ThH2Cl2 in R-3m | r²SCAN+rVV10 | electrons per atom (filled shells, Th 6d) 2.2 | electrons per atom (filled shells, Th 5f) 0.6 | band centre from the valence band top (filled shells, Th 5f) -1.33 eV | electrons per atom (filled shells, H 1s) 1.0 | band centre from the valence band top (filled shells, H 1s) -2.30 eV | electrons per atom (filled shells, Cl 3p) 5.3
CuSe₂Br₆ in #2 | HSE | calculated band gap 1.43 eV
La₆IrCl₁₁ in #12 | HSE | calculated least direct gap 1.42 eV | calculated band gap with spin-orbit coupling 1.32 eV | calculated least direct gap with spin-orbit coupling 1.40 eV
Mg₂Sn₂As₃P in #5, conduction electrons | HSE06+SOC | highest power factor over relaxation time (with a coefficient of at least 100 microvolt per K, 300 K) 1.3 ×10¹⁰ W/(m K² s) | highest power factor over relaxation time (with a coefficient of at least 100 microvolt per K, 600 K) 3.6 ×10¹⁰ W/(m K² s)
RhGa₂ in #63 | r²SCAN | nearest neighbours (Rh–Ga) 2.46 Å
melt-quenched amorphous SiO₂, Cl on the O site, mean over sites | r²SCAN (remark: the same calculation in HSE06 failed its lab check; a learned potential made the glass) | transition level above valence band (+1/0) 4.04 eV | transition level above valence band (0/-1) 3.90 eV | transition level above valence band (+1/-1) 3.97 eV
sodium hexahydroxyplatinate in #147 | r²SCAN+rVV10 | vibrational free energy (50 K) 167 meV/atom | vibrational free energy (100 K) 166 meV/atom | vibrational free energy (200 K) 159 meV/atom | vibrational free energy (298 K) 148 meV/atom | vibrational free energy (600 K) 85 meV/atom | vibrational free energy (1000 K) -43 meV/atom
Cs₂HgTe in #225 | r²SCANh | formation energy -0.95 eV per atom
RbC4O2N2H3S in C2/m, at 300 K | r²SCAN | median speed (heat carriers along the worst direction) 1.2 km/s
Cs₃SmHo₂S₆ in #12 | r²SCAN+rVV10 | mean Bader basin volume (Cs) 35.0 Å³ | mean Bader basin volume (Sm) 17.9 Å³ | mean Bader basin volume (Ho) 15.5 Å³ | mean Bader basin volume (S) 31.9 Å³
PtAlTaO₆ in #102, conduction electrons | r²SCAN+SOC | highest power factor over relaxation time (300 K) 15 ×10¹⁰ W/(m K² s) | highest power factor over relaxation time (600 K) 38 ×10¹⁰ W/(m K² s) | highest power factor over relaxation time (900 K) 57 ×10¹⁰ W/(m K² s)
CaPb₂SnTe₄ in #123, +2.4% biaxial strain in the (001) plane | GGA-PBEsol | lowest optical phonon at the zone centre (negative if imaginary) -36.14 cm⁻¹
Cs₇Fe₂O₈ in #14 | r²SCAN+U | hole mass (along b) 10 m_e
Ru9Zn7Sb8 in Fm-3m, neutral Zn vacancy, site 4b at 0.5 0.5 0.5, Zn-rich | r²SCAN | unrelaxed formation energy 1.61 eV | change of net moment 0.0 μB
molybdenum disilicide in #194 | r²SCAN+D4 | density 5.49 g/cm³ | energy above competing phases 344 meV/atom | states at Fermi level 0.14 per eV per atom; vs expt.: MoSi2 (I4/mmm): density 6.2 g/cm³ (ceramic, true density)
SrPtGeO5 in C2/c | r²SCAN+SOC (remark: The undoped crystal's own electrons and holes change the coefficient by 10 μV/K or more up to 10¹⁹ per cm³ at 600 K and up to 10²⁰ at 900 K, and the second set's often at heavier doping and lower temperature too. Those values, of which some even have their sign reversed, hang on the gap, and on giving electrons and holes the same relaxation time. r2SCAN usually makes a gap too narrow. HSE06 gives these bands a gap of 1.90 eV) | undoped Seebeck coefficient with scattering by density of states (600 K) -470 μV/K | undoped Seebeck coefficient with scattering by density of states (900 K) -281 μV/K
Ge9Si in I-4 | r²SCAN+SOC | electron effective mass 0.13 electron masses
ZrTi₂Se₃H₃I₃ in #8 | HSE06+D3 | calculated band gap 1.64 eV
BaPtBiO₆ in #149 | r²SCAN | lattice constant a 5.445 Å | lattice constant c 5.763 Å | density 7.152 g/cm³ | mean distance to the nearest neighbour 2.069 Å | shortest distance from Ba to its first shell of neighbours 2.686 Å | longest distance from Ba to its first shell of neighbours 2.686 Å
HfTiFeIr in F-43m | r²SCAN | unscreened plasma energy of free electrons 3.78 eV | lowest plasmon 14.52 eV | sunlight absorbed by an opaque piece 43 % | daylight through a 10 nm film 21 % | mean interband ε2 from 800 to 2500 nm 37
Li₈PtO₆ in #148 | r²SCAN | mean on site force constant (Li) 92 N/m | mean on site force constant (Pt) 630 N/m | mean on site force constant (O) 190 N/m
Ti₁₂TaSn₃ in #47 | r²SCAN | electrons per atom (filled shells, Sn 5p) 3.4 | band centre from the Fermi level (filled shells, Sn 5p) -3.01 eV
cubic Laves phase TaCr₂ | r²SCAN | rms displacement along one axis at 0 K (Ta) 0.028 Å | rms displacement along one axis at 0 K (Cr) 0.038 Å
TlCo₂Te₂ in #65 | r²SCAN | density 7.79 g/cm³ | energy above competing phases 117 meV/atom | cohesive energy 3.28 eV/atom | states at Fermi level 0.07 per eV per atom
LiCr5Se8 in Cm | r²SCAN | Curie temperature 171 K | mean field temperature 324 K | Curie Weiss temperature 277 K | magnon bandwidth 95 meV | spin wave stiffness 72 meV Å² | exchange stiffness 1.4 pJ/m
MgZnO₂ in #33 | r²SCAN | quadrupole coupling size (Zn) 2.32 MHz | highest NQR line (Zn) 0.664 MHz
Ni₂AuPb in #123 | r²SCAN | volume 15.3 Å³ per atom
Zn₂PN₃(100) covered by HfB₂(0001) | r²SCAN+rVV10 | shortest distance across 2.36 Å | interface dipole 1.50 eV
chalcopyrite copper gallium sulfide, interstitial H, in the growth that favours it most | r²SCAN with HSE06 band edges (remark: further charges may be stable) | formation energy with Fermi level in mid gap 2.05 eV
chalcopyrite cadmium silicon arsenide in #122 | ensemble Monte Carlo (on r²SCAN's valleys corrected by HSE06) | drift velocity of electrons at 100 kV/cm 0.61 10⁷ cm/s
MgHfZr₄ in #11 | r²SCAN | magnetic moment 0.00 μB per atom
ScAlN₂ in #26 | r²SCAN | thermal pressure at 300 K (a) 2.1 MPa/K | thermal pressure at 300 K (b) 2.0 MPa/K | thermal pressure at 300 K (c) 1.5 MPa/K